First-principles data

Formula, Symmetry, Functional, Result
RbTaOBr4, C2, r²SCAN+rVV10, mh* along b 0.87 m_0; hole effective mass at 13° from [101] 4.6 m_0; hole effective mass at 16° from [10−1] 15 m_0
K2ZnPd2O6, C2/m, DFT (r2SCAN), mh* along b 3.8 m_0; effective mass of holes at 2° to the bc-plane normal 4.0 m_0; hole eff. mass (2° from c) 18 m_0